Ir₁₀CoNi (I4/mmm) / LDA (remark: another spin order may be lower) / net moment per formula unit: 1.68 μB
CrCoNiCuH₄ (Cm) / r2SCAN / net moment per formula unit: 0.00 μB
Y₂Cd₃Si (Pmc2₁) / r2SCAN / net moment per formula unit: 0.00 μB
BeMnFeNi (P1) / PBE (remark: another spin order may be lower) / net moment per formula unit: 3.26 μB
LuCr₄Mn₃O₁₂ (Im3̄) / PBE+U (remark: another spin order may be lower) / net moment per formula unit: 24.0 μB
Pt₂ZrS₄ (I4₁/a) / r2SCAN / net moment per formula unit: 0.00 μB
BeWN₂ (P6₃mc) / r2SCAN / net moment per formula unit: 0.00 μB
K₂Al₂O(OH)₆ (Aea2) / r2SCAN / net moment per formula unit: 0.00 μB
CaNiBN (P4/nmm) / PBE / net moment per formula unit: 0.00 μB
MnCo4Al2In (Pmmm) / r2SCAN (remark: doubtful; another spin order may be lower) / net moment per formula unit: 4.88 μB
Ruddlesden–Popper LiLaTiO₄ / r2SCAN+rVV10 / net moment per formula unit: 0.00 μB
SrNdGaO₄ (Aem2) / HSEsol (remark: 4f moments left out) / net moment per formula unit: 0.00 μB
La4Pd2N (C2/m) / r2SCAN / net moment per formula unit: 0.00 μB
ScNpCl6 (C2/m) / r2SCAN+rVV10 / net moment per formula unit: 4.0 μB
Li₂W₂P₃Cl (R3̄m) / r2SCAN / net moment per formula unit: 0.00 μB
NaV₅Nb₄O₁₈ (Cm) / r2SCAN (remark: another spin order may be lower) / net moment per formula unit: 1.99 μB
Cu₃HfTa₃O₁₁ (C2/c) / r2SCAN+U / net moment per formula unit: 0.00 μB
ZnMnAl₄Se₈ (P4̄) / r2SCAN+rVV10 / net moment per formula unit: 0.00 μB
Ba₂ThZrO₆ (P2₁/c) / HSE06 / net moment per formula unit: 0.00 μB
Zr₂Mn₃Ge (Ama2) / PBE / net moment per formula unit: 0.00 μB
Mn₂AlNbS₆ (R3) / LAK (remark: another spin order may be lower) / net moment per formula unit: 7.29 μB
AlZr₄Se₈ (F4̄3m) / r2SCAN / net moment per formula unit: 0.00 μB
InAlSe₂ (I4/mcm) / r2SCAN+rVV10 / net moment per formula unit: 0.00 μB
Cs₂PdI₄ (P4/mmm) / r2SCAN+rVV10 / net moment per formula unit: 0.00 μB